First-principles data

PET-OMAD-S (machine-learned potential) gives VW$_{4}$Ge$_{3}$ [No. 140] a cell volume V of 467.6 Å³, a number of atoms in the cell of 32 and a volume per atom of 14.61 Å³.
HSEsol predicts that Mg$_{2}$AuScO$_{4}$ [No. 164] has a cell volume V (8 atoms) of 100.0 Å³ and a volume per atom of 12.50 Å³.
r²SCAN+rVV10 predicts that BOS [P1] has a cell volume V of 88.20 Å³ and a number of formula units Z of 2.
BEEF-vdW predicts that Cd$_{4}$SnS$_{5}$ [No. 44] has a cell volume V (Z = 2) of 563.8 Å³.
r²SCAN gives Rb$_{3}$NdTm$_{2}$O$_{6}$ [No. 12] a cell volume V of 412.1 Å³, a number of atoms in the cell of 24 and a volume per atom of 17.17 Å³.
rev-vdW-DF2 gives K2(NH3)H2 [Cm] a cell volume V of 247.8 Å³ and a number of formula units Z of 2.
r²SCAN+rVV10 gives MnVOF$_{3}$ [No. 38] a cell volume V (Z = 2) of 141.6 Å³ and a volume per atom of 11.80 Å³.
r²SCAN gives MgZn$_{2}$O$_{3}$ [No. 9] a cell volume V (24 atoms) of 283.4 Å³.
r²SCAN gives PbSiO$_{4}$ [No. 216] a cell volume V of 586.4 Å³ and a number of formula units Z of 4.
GGA-PBEsol gives cubic BP a cell volume V (Z = 4) of 92.38 Å³ and a volume per atom of 11.55 Å³.
HSEsol predicts that C14 ZrAl$_{2}$ has a cell volume V (12 atoms) of 207.1 Å³.
HSEsol predicts that cubic GeTe has a cell volume V of 204.7 Å³ and a number of formula units Z of 4.
PET-OMat-S (machine-learned potential) predicts that PtPdNi$_{2}$Si$_{4}$ [No. 6] has a cell volume V (8 atoms) of 109.1 Å³.
revPBE+D3 gives K$_{3}$GdF$_{6}$ [No. 14] a cell volume V (Z = 2) of 397.0 Å³ and a volume per atom of 19.85 Å³.
GGA-PBEsol predicts that Ag$_{6}$S$_{2}$HCl [No. 5] (remark: doubtful) has a cell volume V of 371.0 Å³ and a number of atoms in the cell of 20.
r²SCAN gives Bi4Te5S [R-3m] a cell volume V (hexagonal axes, 30 atoms) of 1045 Å³.
r²SCAN gives MgIn$_{2}$S$_{4}$ [No. 111] a cell volume V (Z = 1) of 177.2 Å³ and a volume per atom of 25.32 Å³.
r²SCAN+rVV10 predicts that CdCN$_{2}$ [No. 166] has a cell volume V (hexagonal axes, Z = 3) of 156.4 Å³.
GGA-PBEsol predicts that CdHgSe$_{2}$ [No. 160] has a cell volume V (hexagonal axes) of 686.2 Å³ and a number of formula units Z of 6.
r²SCAN predicts that MnCN2 [Fdd2] has a cell volume V of 452.8 Å³ and a number of atoms in the cell of 32.
r²SCAN gives Mn8AlSi7N16 [P-4] a cell volume V (32 atoms) of 339.2 Å³ and a volume per atom of 10.60 Å³.
GGA-PBEsol gives VCuI$_{2}$H [No. 10] a cell volume V of 102.3 Å³ and a number of atoms in the cell of 5.
GGA-PBE predicts that Cu$_{3}$Al$_{5}$ [No. 6] has a cell volume V of 115.9 Å³, a number of atoms in the cell of 8 and a volume per atom of 14.48 Å³.
SevenNet-l3i5 (machine-learned potential) gives Rb$_{2}$O [No. 194] a cell volume V of 234.5 Å³ and a number of atoms in the cell of 6.
GFN1-xTB (tight binding) predicts that Ga$_{6}$N$_{5}$As [No. 8] has a cell volume V of 349.9 Å³ and a number of atoms in the cell of 24.
GGA-PBEsol predicts that Fe$_{4}$Pt$_{5}$Ni [No. 123] has a cell volume V (Z = 1) of 132.8 Å³.
GGA-PBE gives ScTaO$_{4}$ [No. 115] a cell volume V of 64.15 Å³ and a number of atoms in the cell of 6.
HISS predicts that Heusler ZrNi$_{2}$Al has a cell volume V (Z = 4) of 223.2 Å³ and a volume per atom of 13.95 Å³.
EAM (force field) gives Co$_{2}$Cu$_{4}$Al [No. 8] a cell volume V (Z = 2) of 171.1 Å³ and a volume per atom of 12.22 Å³.
DFT-LDA predicts that ordered In$_{0.5}$Ga$_{0.5}$S [No. 31] has a cell volume V of 162.5 Å³ and a number of atoms in the cell of 8.
PET-OMAD-S (machine-learned potential) predicts that InGaAs$_{2}$ [No. 156] has a cell volume V of 102.0 Å³ and a number of formula units Z of 1.
r²SCAN gives CaZnSn [Pnma] a cell volume V (Z = 4) of 284.8 Å³.